Calculated properties

r2SCAN predicts that InAg2Ca3 [P4/mmm] has an absorptive part of the interband relative permittivity at 3 eV of 6.5 and an absorptive part of the interband relative permittivity at 5 eV of 3.3.

r2SCAN predicts that GaCo2Sc [Fm-3m] has an absorptive part of the interband relative permittivity at 3 eV of 13 and an absorptive part of the interband relative permittivity at 5 eV of 11.

r2SCAN predicts that Sn4PdRhSr2 [Amm2] has an absorptive part of the interband relative permittivity at 0.5 eV of 44, an absorptive part of the interband relative permittivity at 0.75 eV of 24, an absorptive part of the interband relative permittivity at 1 eV of 23, an absorptive part of the interband relative permittivity at 1.25 eV of 16, an absorptive part of the interband relative permittivity at 1.5 eV of 12 and an absorptive part of the interband relative permittivity at 2 eV of 11.

r2SCAN predicts that Al2Au9Sr [I4_1/amd] has an absorptive part of the interband relative permittivity at 0.5 eV of 168, an absorptive part of the interband relative permittivity at 0.75 eV of 77, an absorptive part of the interband relative permittivity at 1 eV of 45, an absorptive part of the interband relative permittivity at 1.25 eV of 25, an absorptive part of the interband relative permittivity at 1.5 eV of 16 and an absorptive part of the interband relative permittivity at 2 eV of 7.5.

r2SCAN gives In2Rh4LaCa [P-6m2] an absorptive part of the interband relative permittivity at 0.5 eV of 81, an absorptive part of the interband relative permittivity at 0.75 eV of 45, an absorptive part of the interband relative permittivity at 1 eV of 44, an absorptive part of the interband relative permittivity at 1.25 eV of 30, an absorptive part of the interband relative permittivity at 1.5 eV of 24 and an absorptive part of the interband relative permittivity at 2 eV of 19.

r2SCAN gives V2TiP [Cmcm] an absorptive part of the interband relative permittivity at 3 eV of 20 and an absorptive part of the interband relative permittivity at 5 eV of 7.0.

r2SCAN gives Pt4RhRu4 [I4/mmm] an absorptive part of the interband relative permittivity at 0.5 eV of 217, an absorptive part of the interband relative permittivity at 0.75 eV of 178, an absorptive part of the interband relative permittivity at 1 eV of 120, an absorptive part of the interband relative permittivity at 1.25 eV of 80, an absorptive part of the interband relative permittivity at 1.5 eV of 61 and an absorptive part of the interband relative permittivity at 2 eV of 37.

r2SCAN gives Zn5Au7 [C2/m] an absorptive part of the interband relative permittivity at 3 eV of 7.5 and an absorptive part of the interband relative permittivity at 5 eV of 4.4.

r2SCAN predicts that AuAg6Sb [P4/mmm] has an absorptive part of the interband relative permittivity at 3 eV of 7.4 and an absorptive part of the interband relative permittivity at 5 eV of 3.9.

r2SCAN predicts that GaCuPdZr [F-43m] has an absorptive part of the interband relative permittivity at 0.5 eV of 4.9, an absorptive part of the interband relative permittivity at 0.75 eV of 27, an absorptive part of the interband relative permittivity at 1 eV of 32, an absorptive part of the interband relative permittivity at 1.25 eV of 28, an absorptive part of the interband relative permittivity at 1.5 eV of 24 and an absorptive part of the interband relative permittivity at 2 eV of 16.

r2SCAN gives Sc6Ru5Rh [Immm] an absorptive part of the interband relative permittivity at 0.5 eV of 29, an absorptive part of the interband relative permittivity at 0.75 eV of 13, an absorptive part of the interband relative permittivity at 1 eV of 5.3, an absorptive part of the interband relative permittivity at 1.25 eV of 4.6, an absorptive part of the interband relative permittivity at 1.5 eV of 4.8 and an absorptive part of the interband relative permittivity at 2 eV of 8.7.

r2SCAN gives Pd2Y2Ca [P4/mbm] an absorptive part of the interband relative permittivity at 0.5 eV of 86, an absorptive part of the interband relative permittivity at 0.75 eV of 52, an absorptive part of the interband relative permittivity at 1 eV of 37, an absorptive part of the interband relative permittivity at 1.25 eV of 25, an absorptive part of the interband relative permittivity at 1.5 eV of 19 and an absorptive part of the interband relative permittivity at 2 eV of 12.